Simulation summary

[r2SCAN+SOC] monoclinic Sr3Zn8Ga3 intermetallic (No. 12), neutral boron interstitial (B(i)), 28-atom cell, μ_i = μ_i(pure element) (remark: doubtful: it includes the strain energy of another functional's geometry): defect formation enthalpy ΔH_f = 0.3 eV
[r2SCAN] orthorhombic Ge1 Ni1 O3 (No. 63): enthalpy of formation = -1.4 eV per atom
[PBEsol] orthorhombic ordered Sr0.75Ba0.25S (No. 65): volume = 28 Å³ per atom
[rVV10] rhombohedral C1 I1 N1 (No. 160), at 1 GPa: lowest q = 0 optical phonon frequency ν_opt (minus sign if imaginary) = 155.3 cm^-1
[r2SCAN] triclinic MgAg6Ga intermetallic (No. 2): mean Bader effective charge Q_B of Mg = 1.56 e, mean Bader effective charge Q_B of Ag = -0.31 e, mean Bader effective charge Q_B of Ga = 0.29 e
[r2SCAN+rVV10 with HSE06 band edges] R3m RbIO3(11-20)/Fd-3m Ge(110), fit 2: E_v(RbIO3) - E_v(Ge) = -3.21 eV, E_c(RbIO3) - E_c(Ge) = -0.293 eV
[r2SCAN] Ti4Ni3Pd2 (C2/m): Ti 3d partial density of states at the Fermi level per eV per Ti atom = 1.05, Ni 3d partial density of states at the Fermi level per eV per Ni atom = 0.45, Pd 4d partial density of states at the Fermi level per eV per Pd atom = 0.21
[r2SCAN shifted to the HSE06 gap] Sc2SiO5 (I41/amd): direct optical absorption onset E_onset at 1 μm⁻¹ = 4.86 eV, calculated blueshift of the absorption onset from the bandgap = 0.34 eV, direct optical absorption onset E_onset at 10 μm⁻¹ = 6.80 eV, linear absorption coefficient (direct transitions, 589 nm) = 0.00 per μm, limiting efficiency of a 0.5-micrometre-thick solar cell based on the direct absorption spectrum = 0.0 %
[r2SCAN] orthorhombic ordered MgSe0.8S0.2 (No. 71): mean Bader effective charge Q_B of Mg = 1.69 e, mean Bader effective charge Q_B of Se = -1.69 e, mean Bader effective charge Q_B of S = -1.73 e
[r2SCAN] cubic rubidium strontium magnesium hydride Rb2SrMgH6 (No. 225): V_zz at the Rb nucleus = 0.00 ×10²¹ V/m², V_zz at the Sr nucleus = 0.00 ×10²¹ V/m², V_zz at the Mg nucleus = 0.00 ×10²¹ V/m², V_zz at the H nucleus = 0.45 ×10²¹ V/m², electric field gradient asymmetry η at the hydrogen nucleus = 0.00, absolute value of the nuclear quadrupole coupling constant of hydrogen = 0.031 MHz
[r2SCAN+D3(BJ)] monoclinic Bi1 Sb1 Se2 Te1 (No. 11), ultrathin sheet, 1-layer: valence band maximum below the vacuum level = 5.8 eV
[r2SCAN] Zr2Se3 (C2/m): B_0 = 71 GPa
[r2SCAN with spin–orbit coupling] orthorhombic As1 Co1 S1 (No. 31) (remark: The undoped crystal's own electrons and holes change the coefficient by 10 μV/K or more up to 10¹⁹ per cm³ at 300 K, up to 10²⁰ at 600 K and up to 10²⁰ at 900 K, and the second set's often at heavier doping and lower temperature too. Those values hang on the gap, and on giving electrons and holes the same relaxation time. r2SCAN usually makes a gap too narrow. HSE06 gives these bands a gap of 0.78 eV): undoped conductivity σ divided by scattering time τ at 300 K = 0.46 ×10¹⁸ per Ω m s, undoped conductivity σ divided by scattering time τ at 600 K = 2.5 ×10¹⁸ per Ω m s, undoped conductivity σ divided by scattering time τ at 900 K = 5.7 ×10¹⁸ per Ω m s
[r2SCAN] rhombohedral Al1 B6 O18 Sr6 Y1 (No. 148), neutral aluminum monovacancy (VAl), aluminum-rich environment: defect formation enthalpy ΔH_f = 12.4 eV
[r2SCAN] HfMo3O6 (C2/m): total magnetic moment per atom = 0.0 μ_B/atom
[r2SCAN] rhombohedral nickel palladium selenide Ni3Pd3Se8 (No. 166): g(E_F) = 0.54 per eV per atom
[BEEF-vdW] LaScZn2 (P4/mmm): DOS within ~0.2 eV of E_F = 1.112 states/eV per atom, mean Fermi speed = 2.549 10⁵ m/s
[r2SCAN+U] BaVO3 (C2221): B_0 = 122 GPa
[r2SCAN+rVV10] Fm-3m Pd(100) on top of F-43m AlSb(100) (remark: this method failed a lab check: work of separation): work of separation = 3.64 J m-2
[r2SCAN+rVV10] rhombohedral cesium rubidium indium iodide CsRbIn2I8 (No. 148): E above hull = 18 meV/atom, cohesion energy = 2.56 eV per atom, crystallographic density D_x = 4.24 g cm⁻³, formation energy with SOC = -1.009 eV per atom
[r2SCAN] monoclinic Ni5Sn3 intermetallic (No. 15): minimum nickel–tin bond distance d_min = 2.49 Å, d_NN(Ni–Ni) = 2.59 Å
[MS-PBEl] hexagonal iron boride FeB (No. 187), (11-20) biaxial strain, ε = +0.75%: DOS within ~0.2 eV of E_F = 0.409 states/eV per atom, mean Fermi speed = 3.858 10⁵ m/s, strain energy = 1.709 meV/atom, direction-averaged in-plane stress σ_ip (positive for tension) = 4.687 GPa
[r2SCAN+rVV10] I4mm Pb2ZrTiO6(100) [perovskite (110)] on top of Pnma Bi2S3(100): work of separation = 0.40 J m-2, closest atomic contact across the interface = 2.34 Å
[r2SCAN] rhombohedral As1 Cd1 Ga1 S1 (No. 160): vib. free energy (50 K) = 32 meV/atom, vib. free energy (100 K) = 28 meV/atom, vib. free energy (200 K) = 8 meV/atom, vib. free energy (298 K) = -23 meV/atom, vib. free energy (600 K) = -159 meV/atom, vib. free energy (1000 K) = -398 meV/atom
[r2SCAN] La3Te4 (I-43d): enthalpy of formation = -1.9 eV per atom
[r2SCAN with spin–orbit coupling] orthorhombic Ag1 Al1 S1 Se1 (No. 24), n-type carriers: Seebeck coefficient (1e+18 cm⁻³ doping, 300 K) = -296 μV K⁻¹, Seebeck coefficient (1e+19 cm⁻³ doping, 300 K) = -122 μV K⁻¹, Seebeck coefficient (1e+20 cm⁻³ doping, 300 K) = -32 μV K⁻¹
[r2SCAN+U] monoclinic copper ruthenium oxide CuRuO4 (No. 14): ρλ along the worst axis = 164 ×10⁻¹⁶ Ω m², spin polarization of the current = -35 %
[PBEsol] trigonal strontium silver sulfide SrAg2S2 (No. 164): enthalpy of formation = -0.9 eV per atom
[Eliashberg theory (on r2SCAN's linear response, with PBEsol's spin-orbit correction)] tetragonal tantalum telluride Ta3Te2 (No. 139): γ (r2SCAN, with SOC correction if any) = 9.43 mJ/(mol K²), anisotropic Eliashberg T_c (r2SCAN, with any spin-orbit correction) = 1.8 K, λ_ep = 0.55, superconducting critical temperature T_c from the isotropic Eliashberg equations = 1.4 K, London magnetic penetration depth of the defect-free crystal (r2SCAN plus any SOC correction) = 63 nm, r2SCAN superconducting coherence length in the clean limit, including any spin-orbit correction = 319 nm
[HSE06+D3(BJ)] monoclinic Br1 Cl3 Sr4 Te2 (No. 8) (remark: doubtful): reciprocal of the direction-averaged inverse hole effective mass = 0.752 m₀
[r2SCAN] cubic YCuAuIn intermetallic (No. 216): ε_1 at 633 nm = -14, ε″(633 nm) = 26
[HSE06] tetragonal cesium osmium phosphide CsOsP (No. 129): calculated bandgap energy = 0.0 eV